Calculated properties

According to PBE, D022 TiAl3 (space group I4/mmm) has a unit-cell volume (8 atoms) of 127.6 Å³.